Simulation summary

barium scandium oxide (Ba₃Sc₄O₉) in No. 166, vacant barium site, site 6c at 0 0 0.42
functional: r2SCAN with HSE06 band edges
no. of unpaired e⁻ (charge +2): 0.00
no. of unpaired e⁻ (charge +1): 1
no. of unpaired e⁻ (charge 0): 0.00
no. of unpaired e⁻ (charge -1): 1
no. of unpaired e⁻ (charge -2): 0.00

CaNi4Al8 in I4/mmm
functional: DFT (r2SCAN)
Ni–Al nearest-neighbor distance: 2.49 Å
Ca–Al nearest-neighbor distance: 2.94 Å

Ca2AlOsO6 in P21/c
functional: DFT (r2SCAN)
formation energy from the elements: -2.6 eV atom⁻¹

Be₆BCl₃F₁₂ in No. 160, (01-12) facet
functional: DFT (r2SCAN)
surface formation energy: 0.5 J/m2

K₂CrP₂S₇ in No. 12
functional: r2SCAN+rVV10
b-axis hole effective mass: 0.88 m0
hole mass 4° off the ab-plane normal: 9.5 m0

calcium cobalt oxide (CaCo₄O₈) in No. 12
functional: r2SCAN+U
elastic constant C11: 258 GPa
elastic constant C12: 85.5 GPa
elastic constant C13: 198 GPa
elastic constant C22: 451 GPa
elastic constant C23: 117 GPa
elastic constant C33: 320 GPa

Ba5Mg in C2/m
functional: DFT (r2SCAN)
elastic Debye temperature θD: 112.3 K

CaSiSeO₆ in No. 149
functional: DFT (r2SCAN)
softest optical mode frequency at q = 0 (negative if unstable): 193.7 cm-1
mean electronic dielectric constant ε∞: 3.296
long-wavelength index of refraction (isotropic average): 1.816
optical anisotropy Δn (ne − no): -0.156

amorphous 77Al₂O₃·23La₂O₃
functional: r2SCAN+rVV10
remark: a learned potential made the glass
density: 4.068 g/cm^3
Young's modulus of elasticity: 117.097 GPa
mean coordination of the cations: 5.021
bond length averaged over all bonds: 2.029 Å
formation energy E_f: -3.370 eV atom⁻¹

Ca-Y-Au compound Ca₂Y₂Au₃ in No. 166
functional: DFT (r2SCAN)
interband contribution to ε2 at 3 eV: 3.1
interband contribution to ε2 at 5 eV: 5.4

CaZn2Ga3 in P6/mmm
functional: DFT (r2SCAN)
electric field gradient Vzz at Ca: 0.79 ×10²¹ V/m²
quadrupole asymmetry parameter for calcium: 0.00
Ca quadrupolar coupling constant CQ (absolute value): 0.781 MHz
highest ν_NQR(Ca): 0.167 MHz
electric field gradient Vzz at Zn: -3.47 ×10²¹ V/m²
quadrupole asymmetry parameter for zinc: 0.00

Mg-Lu-Cu-Ag compound MgLuCu₃Ag in No. 160
functional: optB86b-vdW
remark: doubtful: it includes the strain energy of another functional's geometry
formation energy from the elements: -0.2 eV atom⁻¹

Zr-Pt-Pd compound ZrPtPd₂ in No. 63
functional: PET-MAD-S 1.6 (machine-learned potential)
G_VRH: 69.81 GPa
Hill-averaged Young's modulus: 183.4 GPa
ν (Hill average): 0.314
polycrystalline P-wave velocity: 4.486 km/s
transverse acoustic velocity vT in polycrystalline form: 2.337 km/s
elastic Debye temperature θD: 307.6 K

kotoite (Mg₃(BO₃)₂)
functional: DD-RSH-CAM
theoretical band-gap energy: 9.7 eV

InAsO3 in R3m
functional: DFT (r2SCAN)
high-frequency relative permittivity: 3.54
ε_ion: 3.70
refr. index: 1.88
birefringence δ: 0.052
R (below Eg): 0.093
electronic contribution to the polarizability: 8.52 Å³ per formula unit

potassium niobium sulfide (KNbS₂) in No. 194, hydrogen at an interstitial site
functional: hybrid DFT (HSE06)
remark: further charges may be stable
(+1/-1) charge transition level above the VBM: 0.90 eV
(+1/-1) charge transition level below the CBM: 0.39 eV